{"formula": "Ti2GeO5", "sg": "Imma, orthorhombic", "xc": "PET-MAD, harmonic, at constant volume, on a structure that the potential relaxed and DFT didn't", "lattice specific heat Cv at 298 K (harmonic phonons, ML potential) [J/(mol K)]": 151.2}
{"formula": "PtNb4", "sg": "R-3m, rhombohedral", "xc": "PBEsol+DMFT", "electronic specific heat coefficient [mJ/(mol K²)]": 13.875}
{"formula": "Sc4Cu3Te8", "sg": "Imm2, orthorhombic", "xc": "r2SCAN+rVV10", "convex hull distance ΔE_hull [meV/atom]": 9, "cohesive energy (E_coh) [eV per atom]": 4.26, "density of states at the Fermi level [per eV per atom]": 0.24, "γ_band [mJ/(mol K²)]": 8.4, "calculated density [g cm⁻³]": 5.70, "formation energy per atom including spin-orbit coupling [eV per atom]": -0.973}
{"formula": "GaPtSr", "sg": "Pnma, orthorhombic", "xc": "r²SCAN", "convex hull distance ΔE_hull [meV/atom]": 50, "cohesive energy (E_coh) [eV per atom]": 4.31, "density of states at the Fermi level [per eV per atom]": 0.77, "γ_band [mJ/(mol K²)]": 5.43, "calculated density [g cm⁻³]": 8.92, "formation energy per atom including spin-orbit coupling [eV per atom]": -0.844}
{"formula": "CaCrP2O7", "sg": "P-1", "xc": "r2SCAN+U", "lattice vibrational entropy at 50 K [J/(mol K)]": 11, "lattice vibrational entropy at 100 K [J/(mol K)]": 45, "lattice vibrational entropy at 200 K [J/(mol K)]": 120, "lattice vibrational entropy at 298 K [J/(mol K)]": 184, "lattice vibrational entropy at 600 K [J/(mol K)]": 331, "lattice vibrational entropy at 1000 K [J/(mol K)]": 459}
{"formula": "Ni2Co(PO4)2", "sg": "P21", "xc": "a learned potential, quasi-harmonic to first order, at constant pressure, on a structure that the potential relaxed and DFT didn't", "MLIP-predicted specific heat at constant pressure at 300 K [J/(mol K)]": 217}
{"formula": "NbLa2O5", "sg": "C2/m, monoclinic", "xc": "PET-MAD, harmonic, at constant volume, on a structure that the potential relaxed and DFT didn't", "lattice specific heat Cv at 298 K (harmonic phonons, ML potential) [J/(mol K)]": 166.4}
{"formula": "RuMoHf2", "sg": "P4/mmm, tetragonal", "xc": "PET-OMAD-S (machine-learned potential)", "S(298.15 K) [J/(mol K)]": 151.04}
{"formula": "CuZr4Si", "sg": "P4/mcc, tetragonal", "xc": "r²SCAN", "convex hull distance ΔE_hull [meV/atom]": 38, "cohesive energy (E_coh) [eV per atom]": 5.66, "density of states at the Fermi level [per eV per atom]": 1.00, "γ_band [mJ/(mol K²)]": 14.16, "calculated density [g cm⁻³]": 6.55}
{"formula": "Pt7Co", "sg": "Fm-3m, cubic", "xc": "r²SCAN", "convex hull distance ΔE_hull [meV/atom]": 3, "cohesive energy (E_coh) [eV per atom]": 5.64, "density of states at the Fermi level [per eV per atom]": 0.94, "γ_band [mJ/(mol K²)]": 17.68, "calculated density [g cm⁻³]": 19.78, "formation energy per atom including spin-orbit coupling [eV per atom]": -0.077}
{"formula": "TaCrP", "sg": "P-62m", "xc": "r²SCAN", "convex hull distance ΔE_hull [meV/atom]": 24, "cohesive energy (E_coh) [eV per atom]": 5.61, "density of states at the Fermi level [per eV per atom]": 0.48, "γ_band [mJ/(mol K²)]": 3.42, "calculated density [g cm⁻³]": 10.9, "formation energy per atom including spin-orbit coupling [eV per atom]": -0.665}
{"formula": "Ni8Co3", "sg": "C2/m, monoclinic", "xc": "PBEsol+DMFT", "electronic specific heat coefficient [mJ/(mol K²)]": 209.1}
{"formula": "ZrMnBa2Se5", "sg": "Cmc21, orthorhombic", "xc": "r2SCAN+rVV10", "heat capacity at constant volume (50 K) [J/(mol K)]": 96.3, "heat capacity at constant volume (100 K) [J/(mol K)]": 169.2, "heat capacity at constant volume (200 K) [J/(mol K)]": 207.0, "heat capacity at constant volume (298 K) [J/(mol K)]": 216.0, "heat capacity at constant volume (600 K) [J/(mol K)]": 222.3, "heat capacity at constant volume (1000 K) [J/(mol K)]": 224.1}
{"formula": "CaAlO(BO3)", "sg": "Ccc2", "xc": "r²SCAN", "lattice vibrational entropy at 50 K [J/(mol K)]": 5.6, "lattice vibrational entropy at 100 K [J/(mol K)]": 25.2, "lattice vibrational entropy at 200 K [J/(mol K)]": 69.3, "lattice vibrational entropy at 298 K [J/(mol K)]": 108.5, "lattice vibrational entropy at 600 K [J/(mol K)]": 200.2, "lattice vibrational entropy at 1000 K [J/(mol K)]": 280.0}
{"formula": "BaMn3P3O12", "sg": "Imma, orthorhombic", "xc": "r2SCAN+U", "lattice vibrational entropy at 50 K [J/(mol K)]": 23, "lattice vibrational entropy at 100 K [J/(mol K)]": 86, "lattice vibrational entropy at 200 K [J/(mol K)]": 224, "lattice vibrational entropy at 298 K [J/(mol K)]": 340, "lattice vibrational entropy at 600 K [J/(mol K)]": 602, "lattice vibrational entropy at 1000 K [J/(mol K)]": 825}
{"formula": "Sn4In7Zn4MoSb15I", "sg": "P1, triclinic", "xc": "a learned potential, harmonic, at constant volume, without any electrons' part, on a structure that the potential relaxed and DFT didn't", "lattice specific heat Cv at 298 K (harmonic phonons, ML potential) [J/(mol K)]": 771}
{"formula": "CsReBr6", "sg": "C2/c", "xc": "r2SCAN+rVV10", "convex hull distance ΔE_hull [meV/atom]": 12, "cohesive energy (E_coh) [eV per atom]": 3.05, "density of states at the Fermi level [per eV per atom]": 0.48, "γ_band [mJ/(mol K²)]": 8.96, "calculated density [g cm⁻³]": 5.34, "formation energy per atom including spin-orbit coupling [eV per atom]": -0.836}
{"formula": "Pd3RhZr4", "sg": "Pm, monoclinic", "xc": "r²SCAN", "convex hull distance ΔE_hull [meV/atom]": 1, "cohesive energy (E_coh) [eV per atom]": 5.79, "density of states at the Fermi level [per eV per atom]": 0.69, "γ_band [mJ/(mol K²)]": 13.12, "calculated density [g cm⁻³]": 8.70}
{"formula": "SnTi2La4O12", "sg": "R-3, rhombohedral", "xc": "a learned potential, harmonic, at constant volume, without any electrons' part, on a structure that the potential relaxed and DFT didn't", "lattice specific heat Cv at 298 K (harmonic phonons, ML potential) [J/(mol K)]": 372}
{"formula": "Fr2CaZn3F12", "sg": "R-3m", "xc": "r²SCAN", "convex hull distance ΔE_hull [meV/atom]": 0.0, "density of states at the Fermi level [per eV per atom]": 0.28, "γ_band [mJ/(mol K²)]": 11.9, "calculated density [g cm⁻³]": 5.12, "formation energy per atom including spin-orbit coupling [eV per atom]": -2.705}
{"formula": "C40 niobium disilicide (NbSi2)", "xc": "r2SCAN, quasi-harmonic to first order, at constant pressure, with the electrons' part, if any", "r2SCAN-calculated heat capacity Cp at 300 K [J/(mol K)]": 66.0, "measured": "heat capacity = 64.6 J/(mol K) (298.15 K)"}
{"formula": "Pt4SrBa5", "sg": "C2/m, monoclinic", "xc": "r²SCAN", "convex hull distance ΔE_hull [meV/atom]": 53, "cohesive energy (E_coh) [eV per atom]": 4.21, "density of states at the Fermi level [per eV per atom]": 0.42, "γ_band [mJ/(mol K²)]": 9.9, "calculated density [g cm⁻³]": 6.68, "formation energy per atom including spin-orbit coupling [eV per atom]": -0.673}
{"formula": "NbHfO4", "sg": "I-4m2, tetragonal", "xc": "PBEsol+DMFT", "electronic specific heat coefficient [mJ/(mol K²)]": 37.080}
{"formula": "amorphous Ta61Zr26N13", "xc": "r²SCAN", "remark": "a learned potential made the glass; some cells are partly ordered", "density of states at the Fermi level [per eV per atom]": 0.76, "bare Sommerfeld coefficient [×10⁻⁴ k_B/K per atom]": 2.2}
{"formula": "Ni3Pt3Co", "sg": "Imm2, orthorhombic", "xc": "PBEsol+DMFT", "electronic specific heat coefficient [mJ/(mol K²)]": 89.81}
{"formula": "Rh2NiMg8", "sg": "C2/m, monoclinic", "xc": "r²SCAN", "convex hull distance ΔE_hull [meV/atom]": 53, "cohesive energy (E_coh) [eV per atom]": 2.89, "density of states at the Fermi level [per eV per atom]": 0.35, "γ_band [mJ/(mol K²)]": 9.0, "calculated density [g cm⁻³]": 4.02}
{"formula": "Mn4N3", "sg": "I4/mmm", "xc": "r2SCAN, harmonic, at constant volume", "isochoric heat capacity at 298 K from r2SCAN harmonic lattice dynamics [J/(mol K)]": 142.1}
{"formula": "double perovskite IrSm2NaO6", "xc": "r²SCAN", "heat capacity at constant volume (50 K) [J/(mol K)]": 38, "heat capacity at constant volume (100 K) [J/(mol K)]": 89, "heat capacity at constant volume (200 K) [J/(mol K)]": 162, "heat capacity at constant volume (298 K) [J/(mol K)]": 199, "heat capacity at constant volume (600 K) [J/(mol K)]": 234, "heat capacity at constant volume (1000 K) [J/(mol K)]": 244}
{"formula": "Y4GaPSe2", "sg": "P2/m", "xc": "r²SCAN", "convex hull distance ΔE_hull [meV/atom]": 43, "cohesive energy (E_coh) [eV per atom]": 5.17, "density of states at the Fermi level [per eV per atom]": 0.20, "γ_band [mJ/(mol K²)]": 3.84, "calculated density [g cm⁻³]": 5.24}
{"formula": "Ga4La", "sg": "Imma, orthorhombic", "xc": "r²SCAN", "convex hull distance ΔE_hull [meV/atom]": 82, "cohesive energy (E_coh) [eV per atom]": 3.53, "density of states at the Fermi level [per eV per atom]": 0.42, "γ_band [mJ/(mol K²)]": 4.90, "calculated density [g cm⁻³]": 6.73}
{"formula": "Sr2AuGa7", "sg": "P4mm", "xc": "r²SCAN", "convex hull distance ΔE_hull [meV/atom]": 1, "cohesive energy (E_coh) [eV per atom]": 3.22, "density of states at the Fermi level [per eV per atom]": 0.29, "γ_band [mJ/(mol K²)]": 6.7, "calculated density [g cm⁻³]": 6.81, "formation energy per atom including spin-orbit coupling [eV per atom]": -0.542}
{"formula": "Ir4CaSi3", "sg": "P4/mmm, tetragonal", "xc": "r²SCAN", "convex hull distance ΔE_hull [meV/atom]": 37, "cohesive energy (E_coh) [eV per atom]": 6.42, "density of states at the Fermi level [per eV per atom]": 0.33, "γ_band [mJ/(mol K²)]": 6.24, "calculated density [g cm⁻³]": 11.67, "formation energy per atom including spin-orbit coupling [eV per atom]": -0.824}